DFT results

- amorphous 86.4SiO2-13.6Ga2O3 (mol%): r2SCAN (remark: a learned potential made the glass) zero-frequency dielectric constant 4.908